Computed values

With hybrid DFT (HSE06), we obtain for Co2TaSi3 (P-4m2) a frequency of the lowest Γ-point optical mode (negative values denote imaginary frequencies) of 171.2 cm^-1.
Calculations on Ba6BiSe2I3 (C2/m) with r2SCAN+rVV10 yield a formation energy from the elements of -1.88 eV atom⁻¹.
Calculations on SnGeSi6 (Pm) with GFN1-xTB (tight binding) yield an average volume per atom of 23.3 Å3/atom.
With DFT (r2SCAN), we obtain for fcc Au (+2.4% uniaxial strain along [110], other dimensions held) an average nearest-neighbor distance of 2.918 Å, a distance from gold to the closest atom in its first coordination shell of 2.918 Å and a distance from gold to the furthest atom in its first coordination sphere of 2.988 Å.
With r2SCAN shifted to the HSE06 gap, we obtain for Ba2Ag2ZnO2Se2 (Cmce) a n (E ∥ a, λ = 589 nm) of 2.74, a RI at 589 nm (along b) of 2.69 and a n_c(589 nm) of 2.69.
With r2SCAN+rVV10, we obtain for Cs2PbAt2Cl2 (I4/mmm) a mean energy of the filled astatine 6p states measured from the valence band edge of -0.86 eV, a per-atom electron population of the occupied Cl(3p) states of 5.6 and a mean energy of the filled chlorine 3p states measured from the valence band edge of -2.86 eV.
Calculations on V12MnAl3 (Pmmm) with r2SCAN + spin-orbit coupling yield a spin magnetisation of 0.20 T.
With r2SCAN+rVV10, we obtain for TiSi2(001) (Fddd)/tetragonal MgSiAs2(110) (remark: this method failed a lab check: work of separation) a work of separation of 1.42 J/m2.
Calculations on C12H24Ca2CoN6O24 (P-1) with r2SCAN+U+rVV10 yield an avg. spin mag. moment per Co (own + induced) of 3 Bohr magnetons.
Calculations on electrons in c-Zr3N4 (I-43d) with HSE06 + spin-orbit coupling yield a maximum PF/τ at 300 K of 5.1 ×10¹⁰ W/(m K² s), a maximum PF/τ at 600 K of 14 ×10¹⁰ W/(m K² s) and a maximum PF/τ at 900 K of 25 ×10¹⁰ W/(m K² s).
Calculations on LaScNi2Si2 (P-3m1) with DFT (r2SCAN) yield a Tc with μ* = 0.10 of 0.61 K and a Tc with μ* = 0.16 of 0.00 K.
Calculations on CeS2I2 (P-1) with r2SCAN+rVV10 yield a calculated minimum vertical gap between the valence and conduction bands of 0.79 eV and a calculated SOC-corrected band gap of 0.70 eV.